DFT results

## Ge3N4 (I-43d)
r2SCAN meta-GGA results
quadrupole coupling size (N): 4.30 MHz
highest NQR line (N): 3.22 MHz

## Ti4NbC4 (#87)
r2SCAN meta-GGA results
quadrupole coupling size (Nb): 184 MHz
highest NQR line (Nb): 30.7 MHz
field gradient Vzz (C): -0.56 ×10²¹ V/m²
field gradient's asymmetry (C): 0.15

## Sr2LaRh4Sb3 (#115)
r2SCAN meta-GGA results
quadrupole coupling size (La): 121 MHz
highest NQR line (La): 26.0 MHz

## SrSc2In3 (#123)
r2SCAN meta-GGA results
quadrupole coupling size (Sc): 4.63 MHz
highest NQR line (Sc): 0.993 MHz

## TmNiAl2 (#63)
r2SCAN meta-GGA results
quadrupole coupling size (Al): 7.41 MHz
highest NQR line (Al): 2.21 MHz

## TaNb2Ir3 (#123)
r2SCAN meta-GGA results
quadrupole coupling size (Nb): 6.57 MHz

## ZrW14Mo (#65)
r2SCAN meta-GGA results
quadrupole coupling size (Mo): 1.74 MHz
highest NQR line (Mo): 0.503 MHz

## Ca2CrReO6 (P21/c)
r2SCAN+U results
quadrupole coupling size (Cr): 5.25 MHz
highest NQR line (Cr): 3.02 MHz
field gradient Vzz (Re): -14.2 ×10²¹ V/m²
field gradient's asymmetry (Re): 0.19
quadrupole coupling size (Re): 667 MHz
highest NQR line (Re): 199 MHz

## RbLuAs2S7 (C2)
r2SCAN+rVV10 results
quadrupole coupling size (Lu): 439 MHz
highest NQR line (Lu): 93.3 MHz
field gradient Vzz (As): 8.12 ×10²¹ V/m²
field gradient's asymmetry (As): 0.09
quadrupole coupling size (As): 61.1 MHz
highest NQR line (As): 30.6 MHz

## CaAu8Zn2 (#12)
r2SCAN meta-GGA results
quadrupole coupling size (Zn): 7.90 MHz
highest NQR line (Zn): 2.25 MHz

## CrNbVO6 (#102)
r2SCAN+U results
quadrupole coupling size (Nb): 37.7 MHz
highest NQR line (Nb): 6.25 MHz
field gradient Vzz (V): 7.61 ×10²¹ V/m²
field gradient's asymmetry (V): 0.02
quadrupole coupling size (V): 9.57 MHz
highest NQR line (V): 2.05 MHz

## Zr3Ni2PtAl3 (#189)
r2SCAN meta-GGA results
quadrupole coupling size (Ni): 9.33 MHz
highest NQR line (Ni): 4.67 MHz
field gradient Vzz (Al): -0.58 ×10²¹ V/m²
field gradient's asymmetry (Al): 0.51
quadrupole coupling size (Al): 2.04 MHz
highest NQR line (Al): 0.585 MHz